DFT results

Calculations on Ni2Ge (space group P63/mmc) (-2% biaxial strain in the (0001) plane) with r2SCAN meta-GGA yield a strain normal to the (0001) plane of 1.627 %.